Calculated properties

Ti$_3$Fe$_5$Ge$_2$ (R-3m, rhombohedral) by r²SCAN -> cell volume (hexagonal axes, Z = 3) 359.1 Å³
Ge7S6Te (R-3m) by r²SCAN -> cell volume (hexagonal axes, Z = 3) 861.9 Å³, volume per atom 20.52 Å³
Zr$_3$C$_2$N (P6$_3$22, hexagonal) by MACE-MPA-0 (machine-learned potential) -> cell volume 152.8 Å³, number of atoms in the cell 12
HfTi$_2$AlB (P4/mmm, tetragonal) by PET-MAD-S 1.6 (machine-learned potential) -> cell volume (Z = 1) 82.10 Å³, volume per atom 16.42 Å³
NaCoFeF6 (P-31c) by r2SCAN+U -> cell volume 230.2 Å³, number of atoms in the cell 18
SrLuO(PO4) (C2/c) by r2SCAN+rVV10 -> cell volume (32 atoms) 441.3 Å³
ScRuZn$_2$ (I4/mmm, tetragonal) by r²SCAN -> cell volume 119.8 Å³, number of atoms in the cell 8
InGaSn (Fmmm) by r²SCAN -> cell volume 580.1 Å³, number of formula units Z 8, volume per atom 24.17 Å³
TiCo$_6$Si$_5$ (Cmmm, orthorhombic) by HSE06 -> cell volume 261.2 Å³, number of atoms in the cell 24
Cs3RbLi2In2Cl12 (R3m) by GGA-PBEsol -> cell volume (hexagonal axes) 1625 Å³, number of atoms in the cell 60
GeSi3O8 (P312) by rigid-ion Morse (force field) -> cell volume (24 atoms) 422.9 Å³
NaBiTi$_2$O$_6$ (R3, rhombohedral) by HSE06 -> cell volume (hexagonal axes, 30 atoms) 351.6 Å³, volume per atom 11.72 Å³
Ti$_3$Te$_2$ (I4/mmm, tetragonal) by rVV10 -> cell volume 225.1 Å³, number of atoms in the cell 10, volume per atom 22.51 Å³
Rb$_2$TiCl$_6$ (P-3m1, trigonal) by r²SCAN -> cell volume 247.1 Å³, number of formula units Z 1
1T-TaTe2 (P-3m1) by r2SCAN+rVV10 -> cell volume 81.99 Å³, number of atoms in the cell 3
NaSr$_2$LaSe$_4$ (P2/m, monoclinic) by r2SCAN+rVV10 -> cell volume 233.0 Å³, number of atoms in the cell 8
CsLi$_2$AuS$_2$ (C2/m, monoclinic) by PET-OMat-S (machine-learned potential) -> cell volume (12 atoms) 390.8 Å³
Co$_2$NiSi$_6$ (P-3m1, trigonal) by GGA-PBE -> cell volume (Z = 1) 117.2 Å³, volume per atom 13.02 Å³
CaAg$_3$Si$_2$ (Cmmm, orthorhombic) by optB88-vdW -> cell volume (12 atoms) 231.4 Å³
Sr2SH2 (P-3m1) by r²SCAN -> cell volume (Z = 1) 106.1 Å³
Na$_3$AsS$_4$ (I-43m, cubic) by r²SCAN -> cell volume 346.7 Å³, number of formula units Z 2, volume per atom 21.67 Å³
CsTbS$_2$ (R-3m, rhombohedral) by r²SCAN -> cell volume (hexagonal axes, 12 atoms) 353.5 Å³
Na$_4$Al$_3$Ge$_3$O$_{12}$Br sodalite by r²SCAN -> cell volume (Z = 2) 751.2 Å³
Ba$_3$Mn$_3$Hg$_2$As$_3$ (P4/nmm, tetragonal) by r²SCAN -> cell volume (22 atoms) 592.9 Å³, volume per atom 26.95 Å³